{"formula": "tetragonal CdZn₄Se₅", "sg": "I4̄m2", "case": "Cd monovacancy", "xc": "r2SCAN with HSE06 band edges", "zero phonon line (electron capture at charge -1) [eV]": 1.17, "relaxation energy (electron capture at charge -1) [eV]": 0.37, "mean phonon energy (electron capture at charge -1) [meV]": 18, "lower bound on the Huang Rhys factor (electron capture at charge -1)": 20.3, "classical barrier to nonradiative capture (electron capture at charge -1) [eV]": 0.44, "emission peak if radiative (electron capture at charge -1) [eV]": 0.80}
{"formula": "ZrTiO4", "sg": "P2/c", "case": "F on O's site, site 4g at 0.24 0.08 0.59", "xc": "r2SCAN with HSE06 band edges", "remark": "further charges may be stable", "zero phonon line (hole capture at charge 0) [eV]": 3.90, "relaxation energy (hole capture at charge 0) [eV]": 0.81, "mean phonon energy (hole capture at charge 0) [meV]": 75, "lower bound on the Huang Rhys factor (hole capture at charge 0)": 10.8, "classical barrier to nonradiative capture (hole capture at charge 0) [eV]": 2.94, "emission peak if radiative (hole capture at charge 0) [eV]": 3.09}
{"formula": "monoclinic Cs₂Ac₂ZrSe₆", "sg": "C2/m", "case": "Se-site N, Wyckoff position 4i (0.23, 0, 0.31)", "xc": "r2SCAN+rVV10 with HSE06 band edges", "zero phonon line (electron capture at charge 0) [eV]": 1.95, "relaxation energy (electron capture at charge 0) [eV]": 0.82, "mean phonon energy (electron capture at charge 0) [meV]": 17, "lower bound on the Huang Rhys factor (electron capture at charge 0)": 47.2, "classical barrier to nonradiative capture (electron capture at charge 0) [eV]": 0.38, "emission peak if radiative (electron capture at charge 0) [eV]": 1.13}
{"formula": "monoclinic YOF", "sg": "P2₁/c", "case": "Y monovacancy", "xc": "r2SCAN with HSE06 band edges", "zero phonon line (electron capture at charge -2) [eV]": 3.98, "relaxation energy (electron capture at charge -2) [eV]": 1.32, "mean phonon energy (electron capture at charge -2) [meV]": 49, "lower bound on the Huang Rhys factor (electron capture at charge -2)": 27.2, "classical barrier to nonradiative capture (electron capture at charge -2) [eV]": 1.34, "emission peak if radiative (electron capture at charge -2) [eV]": 2.66}
{"formula": "trigonal AlGeP", "sg": "P3m1", "case": "Al monovacancy, 1a (0, 0, 0)", "xc": "r2SCAN with HSE06 band edges", "remark": "further charges may be stable", "zero phonon line (hole capture at charge -1) [eV]": 0.74, "relaxation energy (hole capture at charge -1) [eV]": 0.24, "mean phonon energy (hole capture at charge -1) [meV]": 21, "lower bound on the Huang Rhys factor (hole capture at charge -1)": 11.7, "classical barrier to nonradiative capture (hole capture at charge -1) [eV]": 0.25, "emission peak if radiative (hole capture at charge -1) [eV]": 0.49}
{"formula": "polar orthorhombic ZrO₂", "case": "Zr-site Ti", "xc": "r2SCAN with HSE06 band edges", "zero phonon line (hole capture at charge -1) [eV]": 4.01, "relaxation energy (hole capture at charge -1) [eV]": 0.90, "mean phonon energy (hole capture at charge -1) [meV]": 72, "lower bound on the Huang Rhys factor (hole capture at charge -1)": 12.4, "classical barrier to nonradiative capture (hole capture at charge -1) [eV]": 2.71, "emission peak if radiative (hole capture at charge -1) [eV]": 3.12}
{"formula": "trigonal BaSr₂MgSi₂O₈", "sg": "P3̄m1", "case": "Sr monovacancy", "xc": "r2SCAN with HSE06 band edges", "remark": "further charges may be stable", "zero phonon line (electron capture at charge -1) [eV]": 4.99, "relaxation energy (electron capture at charge -1) [eV]": 1.59, "mean phonon energy (electron capture at charge -1) [meV]": 69, "lower bound on the Huang Rhys factor (electron capture at charge -1)": 22.9, "classical barrier to nonradiative capture (electron capture at charge -1) [eV]": 1.82, "emission peak if radiative (electron capture at charge -1) [eV]": 3.40}
{"formula": "monoclinic Ba₂Ca(BO₃)₂", "sg": "C2/m", "case": "B monovacancy", "xc": "r2SCAN with HSE06 band edges", "remark": "further charges may be stable", "zero phonon line (electron capture at charge -1) [eV]": 2.99, "relaxation energy (electron capture at charge -1) [eV]": 3.85, "mean phonon energy (electron capture at charge -1) [meV]": 51, "classical barrier to nonradiative capture (electron capture at charge -1) [eV]": 0.05}
{"formula": "MgHg4S5", "sg": "I-4m2", "case": "Hg vacancy, site 4e at 0 0 0.2", "xc": "r2SCAN+rVV10 with HSE06 band edges", "remark": "further charges may be stable", "zero phonon line (hole capture at charge +3) [eV]": 0.54, "relaxation energy (hole capture at charge +3) [eV]": 0.99}
{"formula": "rhombohedral CsSbF₆", "sg": "R3̄", "case": "F-site O", "xc": "r2SCAN with HSE06 band edges", "zero phonon line (hole capture at charge -1) [eV]": 5.13, "relaxation energy (hole capture at charge -1) [eV]": 1.49, "mean phonon energy (hole capture at charge -1) [meV]": 57, "lower bound on the Huang Rhys factor (hole capture at charge -1)": 26.3, "classical barrier to nonradiative capture (hole capture at charge -1) [eV]": 2.21, "emission peak if radiative (hole capture at charge -1) [eV]": 3.63}
{"formula": "SrLaMgTaO6", "sg": "Pc", "case": "Li on Sr's site", "xc": "r2SCAN with HSE06 band edges", "zero phonon line (electron capture at charge 0) [eV]": 4.70, "relaxation energy (electron capture at charge 0) [eV]": 1.26, "mean phonon energy (electron capture at charge 0) [meV]": 49, "lower bound on the Huang Rhys factor (electron capture at charge 0)": 25.8, "classical barrier to nonradiative capture (electron capture at charge 0) [eV]": 2.36, "emission peak if radiative (electron capture at charge 0) [eV]": 3.44}
{"formula": "hexagonal CsCdBr₃", "sg": "P6₃/mmc", "case": "interstitial H atom", "xc": "r2SCAN+rVV10 with HSE06 band edges", "zero phonon line (hole capture at charge -1) [eV]": 2.14, "relaxation energy (hole capture at charge -1) [eV]": 1.32, "mean phonon energy (hole capture at charge -1) [meV]": 29, "lower bound on the Huang Rhys factor (hole capture at charge -1)": 45.1, "classical barrier to nonradiative capture (hole capture at charge -1) [eV]": 0.13, "emission peak if radiative (hole capture at charge -1) [eV]": 0.83}
{"formula": "Zn3Te2Se", "sg": "Cc", "case": "interstitial Se", "xc": "r2SCAN+rVV10 with HSE06 band edges", "zero phonon line (electron capture at charge +1) [eV]": 1.97, "relaxation energy (electron capture at charge +1) [eV]": 0.80, "emission peak if radiative (electron capture at charge +1) [eV]": 1.17, "emission width at 300 K (electron capture at charge +1) [eV]": 0.48}